Simulation summary

Within GGA-PBE, ordered TaAs0.5P0.5 (No. 7) is found to have a unit cell volume (8 atoms) of 134.2 Å³ and a volume per atom of 16.78 Å³.
Within r²SCAN, Ge1 O4 V1 (No. 109) is found to have a unit cell volume of 230.2 Å³ and a number of atoms in the cell of 24.